Calculations on a Cl-on-N substitution (Cl_{N}) in a-Si42.86N57.14 with HSE (remark: this method missed its lab check in oxides; a learned potential made the glass; only 3 of 6 sites gave a value) yield a standard deviation over sites of the vertical level above valence band (charge +1 to +2) of 0.34 eV.
With HSE, we obtain for an interstitial Pt atom (Pt_{i}) in a-Hf16.67Si16.67O66.67 (remark: this method missed its lab check; a learned potential made the glass; often inside a band) a standard deviation over sites of the vertical level above valence band (charge +2 to +3) of 0.08 eV.
With HSE, we obtain for Cr on Si's site in amorphous Al2SiO5 (remark: this method missed its lab check; a learned potential made the glass; HSE06 spreads holes too much in silica; only 3 of 6 sites gave a value) a standard deviation over sites of the vertical level above valence band (charge +2 to +1) of 0.42 eV.
With HSE, we obtain for Pd on Si's site in amorphous SiO2 (remark: this method missed its lab check; a learned potential made the glass; HSE06 spreads holes too much in silica; often inside a band) a standard deviation over sites of the vertical level above valence band (charge 0 to +1) of 0.11 eV.
With HSE, we obtain for a Ti-on-Hf substitution (Ti_{Hf}) in a-Hf33.33O66.67 (remark: this method missed its lab check; a learned potential made the glass) a standard deviation over sites of the vertical level above valence band (charge 0 to -1) of 0.20 eV, a standard deviation over sites of the vertical level above valence band (charge -1 to 0) of 0.14 eV and a standard deviation over sites of the vertical level above valence band (charge -2 to -1) of 0.16 eV.
Calculations on a P-on-Zr substitution (P_{Zr}) in a-Zr33.33O66.67 with HSE (remark: this method missed its lab check; a learned potential made the glass) yield a standard deviation over sites of the vertical level above valence band (charge 0 to +1) of 0.55 eV, a standard deviation over sites of the vertical level above valence band (charge 0 to -1) of 0.32 eV and a standard deviation over sites of the vertical level above valence band (charge -1 to 0) of 0.28 eV.
With HSE, we obtain for a P-on-O substitution (P_{O}) in a-Si40N40O20 (remark: this method missed its lab check in oxides; a learned potential made the glass) a standard deviation over sites of the vertical level above valence band (charge +1 to 0) of 0.39 eV, a standard deviation over sites of the vertical level above valence band (charge 0 to -1) of 0.60 eV and a standard deviation over sites of the vertical level above valence band (charge -1 to 0) of 0.80 eV.
With HSE, we obtain for Ga on Nb's site in amorphous Nb2O5 (remark: this method missed its lab check; a learned potential made the glass) a standard deviation over sites of the vertical level above valence band (charge -1 to -2) of 0.28 eV.